First-principles data

Cs2HfS3 [P21/m]
functional: DFT (PBEsol)
conventional cell volume (Z = 2): 342.0 Å³

Nb6SI9 [P-1]
functional: r2SCAN+rVV10
volume of the conventional unit cell (32 atoms): 1009 Å³

Mg2HgZn2Se5 [I-4m2]
functional: PET-OMat-S+D3(BJ) (machine-learned potential)
unit cell volume: 504.6 Å³
number of atoms in the cell: 20

Zr2TiN4 [Pnma]
functional: r2SCAN meta-GGA
unit cell volume (Z = 4): 317.0 Å³

Zr4Mo4SiGe3 [Pm]
functional: PET-OMAD-S (machine-learned potential)
unit cell volume: 202.9 Å³
number of formula units Z: 1

W3MoS8 [Imm2]
functional: PET-OMat-S+D3(BJ) (machine-learned potential)
cell volume V (24 atoms): 422.5 Å³

cubic copper (Cu) [No. 225]
functional: r2SCAN meta-GGA
cell volume V: 45.91 Å³
number of atoms in the cell: 4
volume per atom: 11.48 Å³

tetragonal KLu4Au5 [No. 123]
functional: r2SCAN+rVV10
unit cell volume (Z = 1): 226.4 Å³
volume per atom: 22.64 Å³

orthorhombic TaPtSi [No. 62]
functional: vdW-DF-cx
conventional cell volume (12 atoms): 181.8 Å³
volume per atom: 15.15 Å³

Co3Ni12Ir [P4/mmm]
functional: r2SCAN meta-GGA
unit cell volume (16 atoms): 174.2 Å³

rhombohedral CrTiS3 [No. 148]
functional: r2SCAN meta-GGA
volume of the conventional unit cell (hexagonal axes, Z = 6): 531.0 Å³

Ta4Co3 [P6/mmm]
functional: optB86b-vdW
unit cell volume (7 atoms): 100.8 Å³
volume per atom: 14.39 Å³